Calculations on CaHf2Rh3 (P4/mmm) with r²SCAN yield a magnitude of the Hf quadrupole coupling constant of 131 MHz and a highest NQR transition frequency for Hf of 28.0 MHz.
With r²SCAN, we obtain for As$_{2}$Mn$_{3}$SiTi$_{3}$ (P$\bar{6}$2m) a magnitude of the Mn quadrupole coupling constant of 7.47 MHz, a highest NQR transition frequency for Mn of 2.20 MHz, an electric field gradient (EFG) V$_{zz}$ at silicon nuclei of -1.59 ×10²¹ V/m², a Si-site field-gradient asymmetry parameter of 0.00, an electric field gradient (EFG) V$_{zz}$ at arsenic nuclei of -2.12 ×10²¹ V/m² and an As-site field-gradient asymmetry parameter of 0.00.
With r²SCAN+rVV10, we obtain for C7H19Cl2N3OPtS (Cc) a magnitude of the S quadrupole coupling constant of 14.6 MHz and a highest NQR transition frequency for S of 7.64 MHz.
Calculations on intermetallic Ca$_{2}$NiPt$_{4}$Sn$_{3}$ (P$\bar{4}$m2) with r²SCAN yield a magnitude of the Ni quadrupole coupling constant of 14.1 MHz and a highest NQR transition frequency for Ni of 7.05 MHz.